Computed values

We ran r2SCAN+rVV10 on Al2PBr3 in P21/m and found that its volume of the conventional unit cell is 352.4 Å³ and its number of atoms in the cell is 12.